Simulation summary

crystal	symmetry	method	result
Zr2AuNiCu2In2	P-4m2	optPBE-vdW	unit cell volume 139.5 Å³; number of atoms in the cell 8; volume per atom 17.44 Å³
VW2N3	Cm	PET-MAD-S 1.6 (machine-learned potential)	unit cell volume 116.0 Å³; number of formula units Z 2